Calculated properties

Formula, Space group, Functional, Result
sodium nickel selenide (Na₂Ni₃Se₄), No. 69, DFT (r2SCAN), nearest-neighbour Ni–Se distance 2.30 Å; nearest-neighbour Na–Se distance 3.24 Å
CsOsO3N, Pnma, DFT (r2SCAN), nearest-neighbour Os–N distance 1.68 Å; nearest-neighbour Os–O distance 1.74 Å; nearest-neighbour Cs–O distance 3.12 Å
Hf₂SeS₃, No. 164, r²SCAN+rVV10, nearest-neighbour Hf–S distance 2.54 Å; nearest-neighbour Hf–Se distance 2.66 Å
C₁₂H₁₃N₅O₂S, No. 2, r²SCAN+rVV10, nearest-neighbour H–N distance 1.02 Å; nearest-neighbour C–H distance 1.08 Å; nearest-neighbour C–O distance 1.22 Å; nearest-neighbour C–N distance 1.32 Å; NN C–C separation 1.39 Å; nearest-neighbour C–S distance 1.67 Å
Eu5O4(SeO3)2I3, C2/m, DFT (r2SCAN), nearest-neighbour Se–O distance 1.67 Å; nearest-neighbour Eu–O distance 2.28 Å; nearest-neighbour Eu–I distance 3.35 Å
Eu3BiHf4O14, R-3m, DFT (r2SCAN), nearest-neighbour Hf–O distance 2.07 Å; nearest-neighbour Eu–O distance 2.29 Å; nearest-neighbour Bi–O distance 2.32 Å
C₁₆H₁₈N₂O₉, No. 1, r²SCAN+rVV10, nearest-neighbour H–O distance 0.98 Å; nearest-neighbour H–N distance 1.04 Å; nearest-neighbour C–H distance 1.08 Å; nearest-neighbour C–O distance 1.23 Å; nearest-neighbour C–N distance 1.33 Å; NN C–C separation 1.39 Å
Ba5Zn2Sn, I4/mcm, DFT (r2SCAN), NN Zn–Zn separation 2.54 Å; nearest-neighbour Ba–Zn distance 3.59 Å; nearest-neighbour Ba–Sn distance 3.70 Å
Rb2K4Zn2O5, C2/m, DFT (r2SCAN), nearest-neighbour Zn–O distance 1.86 Å; nearest-neighbour K–O distance 2.58 Å; nearest-neighbour Rb–O distance 2.97 Å
sodium copper oxide (Na₅CuO₄), No. 129, DFT (r2SCAN), nearest-neighbour Cu–O distance 1.85 Å; nearest-neighbour Na–O distance 2.31 Å; NN Na–Na separation 2.35 Å
KAgCrCl6, C2, r²SCAN+U+rVV10, nearest-neighbour Cr–Cl distance 2.31 Å; nearest-neighbour Ag–Cl distance 2.48 Å; nearest-neighbour K–Cl distance 3.06 Å
strontium cobalt manganese oxide (Sr₃CoMn₂O₉), No. 12, r²SCAN+U, nearest-neighbour Mn–O distance 1.86 Å; nearest-neighbour Co–O distance 1.95 Å; nearest-neighbour Sr–O distance 2.70 Å
Ag3PdF6, P21/c, DFT (r2SCAN), nearest-neighbour Pd–F distance 1.98 Å; nearest-neighbour Ag–F distance 2.32 Å
Fe₃(O₂)₄(PO₄)₂, No. 2, r²SCAN+U+rVV10, NN O–O separation 1.21 Å; nearest-neighbour P–O distance 1.53 Å; nearest-neighbour Fe–O distance 1.95 Å
CoNi12Sb3, P4/mmm, DFT (r2SCAN), nearest-neighbour Co–Ni distance 2.46 Å; NN Ni–Ni separation 2.46 Å; nearest-neighbour Ni–Sb distance 2.58 Å
HfTiFeCo intermetallic, No. 216, DFT (r2SCAN), nearest-neighbour Hf–Fe distance 2.66 Å; nearest-neighbour Ti–Co distance 2.66 Å; nearest-neighbour Ti–Fe distance 2.66 Å